DFT results

formula, symmetry, theory, result
YVSe₄, #2, r2SCAN+rVV10, geometric thickness of one layer (without vdW radii) 5.44 angstrom; stacking period per layer in the parent crystal 7.14 angstrom; nearest atom-pair distance across the interlayer gap 3.52 angstrom
Al₂Si₄O₁₀(O₂), #2, r2SCAN+rVV10, geometric thickness of one layer (without vdW radii) 6.65 angstrom; stacking period per layer in the parent crystal 9.12 angstrom; nearest atom-pair distance across the interlayer gap 2.93 angstrom
C₈H₆CaO₅, #14, r2SCAN+rVV10, geometric thickness of one layer (without vdW radii) 13.07 angstrom; stacking period per layer in the parent crystal 10.95 angstrom; nearest atom-pair distance across the interlayer gap 2.16 angstrom
SnSiTe3, P-31m, r2SCAN+rVV10, geometric thickness of one layer (without vdW radii) 3.94 angstrom; strain ε of the layer when freed from the bulk -0.2 %; stacking period per layer in the parent crystal 7.21 angstrom; nearest atom-pair distance across the interlayer gap 4.02 angstrom
Bi₂OS₂, #72, r2SCAN+rVV10, geometric thickness of one layer (without vdW radii) 2.81 angstrom; stacking period per layer in the parent crystal 5.56 angstrom; nearest atom-pair distance across the interlayer gap 3.08 angstrom
Ba₃Ta₂O₇, #65, r2SCAN+rVV10, geometric thickness of one layer (without vdW radii) 8.30 angstrom; stacking period per layer in the parent crystal 13.56 angstrom; nearest atom-pair distance across the interlayer gap 5.38 angstrom
C₅H₄CuN₂O₄, #14, r2SCAN+rVV10, geometric thickness of one layer (without vdW radii) 7.39 angstrom; stacking period per layer in the parent crystal 8.25 angstrom; nearest atom-pair distance across the interlayer gap 1.79 angstrom